Simulation summary

According to DFT-LDA, CdI2-type tin diselenide has a unit cell volume of 74.87 Å³ and a number of atoms in the cell of 3.
According to DFT (r2SCAN), orthorhombic Ba₂MnSe₄ (No. 69) (remark: not the ground state) has a unit cell volume (28 atoms) of 798.1 Å³.
According to DFT (PBEsol), orthorhombic AgZn₂GaO₄ (No. 42) (remark: doubtful: it relaxed to a cell whose proportions differ from the given one's by over 8%) has a unit cell volume (Z = 4) of 401.9 Å³.
At the PBE+D3(BJ) level, GaB3N2P2 (Pmm2) shows a unit cell volume of 108.8 Å³, a number of atoms in the cell of 8 and a volume per atom of 13.60 Å³.